Task: estimate the DFT-r2SCAN result for Co1 Mn1 Sb1 in P4/nmm.
Answer: density ρ 7.79 g cm⁻³, cohesive energy per atom 3.67 eV atom⁻¹ and electronic DOS g(EF) 0.352 per eV per atom

Task: estimate the DFT-r2SCAN result for MgSc2Zr3N6 in C2/m.
Answer: 450 nm reflectance 18 %, 550 nm reflectance 5 %, 633 nm reflectance 28 % and 650 nm reflectance 43 %

Task: estimate the r²SCAN+rVV10 result for amorphous Si90N10 at 2.432 g/cm³ (remark: a learned potential made the glass; this method failed its lab check; its conductivities tend to be low).
Answer: kAF (T = 100 K) 0.444 W/(m·K), kAF (T = 150 K) 0.591 W/(m·K), kAF (T = 200 K) 0.675 W/(m·K), kAF (T = 250 K) 0.725 W/(m·K), kAF (T = 400 K) 0.792 W/(m·K) and kAF (T = 500 K) 0.809 W/(m·K)

Task: estimate the r²SCAN+rVV10 result for C18H20O in P-1.
Answer: average electron effective mass 17.00 m0

Task: estimate the DFT-r2SCAN result for L10 VIr in P4/mmm.
Answer: Drude plasma frequency 5.13 eV, root-mean-square Fermi velocity 4.23 ×10⁵ m/s, resistivity–mean free path product (ρλ) 8.62 ×10⁻¹⁶ Ω m², lowest Drude plasma frequency 4.69 eV, max. plasma freq. 5.92 eV and ρ × λ (best axis) 6.95 ×10⁻¹⁶ Ω m²

Q: What does r²SCAN with spin–orbit coupling give for Ca2 Lu1 O6 Ru1 in P21/c?
A: The magnetic anisotropy energy density is 0.085 MJ/m³ and the MAE is 0.066 meV per magnetic atom.

Task: estimate the r²SCAN+rVV10 result for La2Si2O7(011) [P21/c]/Ba4Sb2O(001) [I4/mmm].
Answer: work of separation 1.41 J/m², d_min (film–substrate) 2.61 Å and interface dipole potential -3.01 eV

Q: What does r²SCAN+rVV10 give for amorphous Si50Ge20Se30 (remark: a learned potential made the glass; its conductivities tend to be high)?
A: The minimum thermal conductivity κ_min at 300 K from the Cahill model is 0.61 W/(m·K), the Cahill–Pohl κ_min(T → ∞) is 0.65 W/(m·K), the P-wave velocity VP is 4.51 km s⁻¹ and the transverse sound velocity vt is 2.61 km s⁻¹.

Task: estimate the MACE-MPA-0 (machine-learned potential) result for Fe1 In2 Ni5 Pt8 in Fmmm.
Answer: shear modulus (VRH average) 68.52 GPa, modulus of elasticity (Hill average) 183.4 GPa, largest normal-mode wavenumber at the simulation cell's Brillouin-zone center 213.4 cm^-1, energy of mixing ΔE_mix (reference states: Fe3Pt4In and Ni3Pt4In, both in space group Pmmm) -24.05 meV per atom, Poisson's ratio νH in the Hill approximation 0.338 and polycrystalline longitudinal sound velocity 4.289 km s⁻¹

Q: What does r²SCAN with spin–orbit coupling give for hole carriers in In3 S5 Tl1 in C2/m?
A: The (S²σ/τ)_max at T = 300 K is 8.8 ×10¹⁰ W/(m K² s).

Task: estimate the HSE06 with spin–orbit coupling result for electrons in the conduction band of La1 O6 Pt1 Sb1 in P312.
Answer: (S²σ/τ)_max at T = 300 K 14 ×10¹⁰ W/(m K² s), (S²σ/τ)_max at T = 600 K 27 ×10¹⁰ W/(m K² s) and (S²σ/τ)_max at T = 900 K 31 ×10¹⁰ W/(m K² s)

Q: What does r²SCAN+rVV10 give for a-AgGeTe (atomic ratio Ag:Ge:Te = 13:16:71) (remark: a learned potential made the glass)?
A: The density ρ is 6.09 g cm⁻³.